First-principles data

* RbNaAg₂Br₄ (I222, #23): r2SCAN+rVV10 n(Rb 4p) per atom summed over filled states 6.0, normalized first moment of the occupied Rb 4p projected density of states about the VBM -10.30 eV, n(Ag 4d) per atom summed over filled states 9.9, normalized first moment of the occupied Ag 4d projected density of states about the VBM -3.14 eV, n(Br 4p) per atom summed over filled states 5.6, normalized first moment of the occupied Br 4p projected density of states about the VBM -2.59 eV
* Ba₂Ag₄Sn₃Sb (P4̄m2, #115): r2SCAN n(Ba 5p) per atom summed over filled states 6.0, barium 5p band centre (filled states only, Fermi level at zero) -13.70 eV, n(Ag 4d) per atom summed over filled states 9.8, silver 4d band centre (filled states only, Fermi level at zero) -5.00 eV, n(Sn 5s) per atom summed over filled states 1.7, tin 5s band centre (filled states only, Fermi level at zero) -7.18 eV